DFT results

r2SCAN run on Zr2CoGa2 (C2/m) finished: density of states at the Fermi level = 0.60 per eV per atom
r2SCAN run on Nb4Co2N (Fd-3m) finished: density of states at the Fermi level = 0.57 per eV per atom
r2SCAN run on PdPt3Sb8 (R-3) finished: density of states at the Fermi level = 0.13 per eV per atom
r2SCAN run on Y4Mo2Si3C3 (C2/c) finished: density of states at the Fermi level = 0.36 per eV per atom
r2SCAN run on Ni2HfSn (P63/mmc) finished: density of states at the Fermi level = 0.71 per eV per atom
r2SCAN run on Y4GaAl (C2/c) finished: density of states at the Fermi level = 0.84 per eV per atom
r2SCAN run on IrZnB (P21/m) finished: density of states at the Fermi level = 0.31 per eV per atom
r2SCAN+rVV10 run on NbMoSe5 (P21/m) finished: density of states at the Fermi level = 0.19 per eV per atom
r2SCAN run on Hf3PdAl3Si2 (P-62m) finished: density of states at the Fermi level = 0.61 per eV per atom
r2SCAN run on TiCuSi2 (I4/mmm) finished: density of states at the Fermi level = 0.35 per eV per atom
r2SCAN run on NbNi14Cu (P4/mmm) finished: density of states at the Fermi level = 1.11 per eV per atom
r2SCAN run on La2AgAl (Pmm2) finished: density of states at the Fermi level = 0.80 per eV per atom